DFT results

Sc$_{2}$In$_{3}$Pb$_{3}$ in P$\bar{4}$m2, no. 115
functional: r²SCAN
volume of the unit cell: 200.9 Å³
number of atoms in the cell: 8
volume per atom: 25.11 Å³